Computed values

According to LAK, SSeZn₂ [No. 156] has a unit cell volume of 88.44 Å³, a number of formula units Z of 1 and a volume per atom of 22.11 Å³.
According to r2SCAN, GdPt4Pb [F-43m] has a unit cell volume (Z = 4) of 451.4 Å³.
According to r2SCAN, LaPd5Sb [R-3] has a unit cell volume (hexagonal axes) of 782.0 Å³, a number of formula units Z of 6 and a volume per atom of 18.62 Å³.
According to r²SCAN+U, orthorhombic bixbyite Mn₂O₃ has a unit cell volume of 848.8 Å³ and a number of formula units Z of 16.